MACE-MPA-0 (machine-learned potential) gives Hf1 O8 Si3 (C2/m, No. 12) a unit cell volume (Z = 2) of 216.7 Å³ and a volume per atom of 9.028 Å³. optB88-vdW gives Ce1 Sn3 (Pm-3m, No. 221) a cell volume (Z = 1) of 106.4 Å³.